DFT results

Crystal	Symmetry	Case	Theory	Result
(100) ErPt2 surface	Fd-3m	-	r2SCAN	surface energy 1.6 J/m²
Tb4Zn5Ge6	Cmc2_1	-	r2SCAN	electrons per atom (filled shells, Tb 5d) 2.3; band centre from the Fermi level (filled shells, Tb 5d) -2.95 eV; electrons per atom (filled shells, Zn 3d) 9.9; band centre from the Fermi level (filled shells, Zn 3d) -8.08 eV; electrons per atom (filled shells, Ge 4s) 1.5; band centre from the Fermi level (filled shells, Ge 4s) -8.97 eV
CoSn2	I4/mcm	+1.2% strain applied along the [100] axis	r²SCAN+SOC	density of states within about 0.2 eV of the Fermi level 0.446 states/eV per atom; energy relative to the unstrained cell 1.549 meV/atom; uniaxial stress, positive in tension 2.342 GPa
SrFeF5	C2/c	-	r²SCAN+U	mean field temperature 146 K; Curie Weiss temperature -151 K; magnon bandwidth 15 meV; fastest magnon speed 9.0 km/s